First-principles data

At the r2SCAN meta-GGA level, X1-La2SiO5 shows a volume of the conventional unit cell (32 atoms) of 471.7 Å³ and a volume per atom of 14.74 Å³. According to r2SCAN meta-GGA, Na2Tl2MnO6 (C2/m, #12) has a volume of the conventional unit cell of 297.0 Å³ and a number of atoms in the cell of 22. According to MACE-MPA-0 (machine-learned potential), SiSn (P3m1, #156) has a volume of the conventional unit cell of 164.0 Å³ and a number of formula units Z of 3. At the r2SCAN meta-GGA level, ZrTiN2 (Cm, #8) shows a volume of the conventional unit cell of 262.4 Å³, a number of formula units Z of 6 and a volume per atom of 10.93 Å³. At the DFT (PBE) level, CaZnSSe (P3m1, #156) shows a volume of the conventional unit cell of 220.7 Å³, a number of atoms in the cell of 8 and a volume per atom of 27.59 Å³. According to MACE-MPA-0 (machine-learned potential), alpha-Sc has a volume of the conventional unit cell of 48.64 Å³ and a number of atoms in the cell of 2. According to r2SCAN meta-GGA, BaAu2Sn (P6_3/mmc, #194) has a volume of the conventional unit cell of 223.2 Å³ and a number of formula units Z of 2. According to HSE06 hybrid DFT, TaMo6 (Fmmm, #69) has a volume of the conventional unit cell of 440.9 Å³ and a number of atoms in the cell of 28.